InGaZnO4 (P2/m), Ga on Zn's site next to Hf on In's site, an ordered alloy by r²SCAN → binding energy (positive if they attract) (Ga_Zn(+1) + Hf_In(+1) → Ga_Zn–Hf_In(+2)) -0.23 eV
AlN, Zr-C pair (ZrAl–CN) by PBE0 → binding energy (positive if they attract) (C_N(0) + Zr_Al(+1) → C_N–Zr_Al(+1)) 0.41 eV, binding energy (positive if they attract) (C_N(-1) + Zr_Al(+1) → C_N–Zr_Al(0)) 0.96 eV, binding energy (positive if they attract) (C_N(-1) + Zr_Al(0) → C_N–Zr_Al(-1)) 0.04 eV